Computed values

Task: estimate the r2SCAN+U result for YCrO₃ (R3̄c) (remark: has imaginary modes).
Answer: most imaginary phonon frequency -81 cm-1 and highest phonon frequency 755 cm-1

Q: What does r²SCAN give for Ag₂NiVS₄ (P4̄2m) (remark: has imaginary modes)?
A: The most imaginary phonon frequency is -45 cm-1.

Q: What does r²SCAN give for AgBi₃O₆ (P2/m) (remark: has imaginary modes)?
A: The most imaginary phonon frequency is -88 cm-1, the highest phonon frequency is 596 cm-1 and the highest longitudinal phonon frequency at gamma is 593 cm-1.

Task: estimate the r2SCAN+rVV10 result for AgPbOBr (P4/nmm) (remark: has imaginary modes).
Answer: most imaginary phonon frequency -35 cm-1, highest phonon frequency 507 cm-1 and highest longitudinal phonon frequency at gamma 506 cm-1

Q: What does r2SCAN+rVV10 give for rhombohedral As₂Te₃ (remark: has imaginary modes)?
A: The most imaginary phonon frequency is -25 cm-1 and the highest phonon frequency is 207 cm-1.

Task: estimate the r²SCAN result for HfTi₂N₄ (Cmcm) (remark: has imaginary modes).
Answer: most imaginary phonon frequency -30 cm-1

Task: estimate the r²SCAN result for Ca₆Si₂NF (Fm3̄m) (remark: has imaginary modes).
Answer: most imaginary phonon frequency -57 cm-1, highest phonon frequency 502 cm-1 and highest longitudinal phonon frequency at gamma 494 cm-1

Q: What does r2SCAN+rVV10 give for CsLaSnI₆ (P312) (remark: has imaginary modes)?
A: The most imaginary phonon frequency is -11 cm-1, the highest phonon frequency is 159 cm-1 and the highest longitudinal phonon frequency at gamma is 159 cm-1.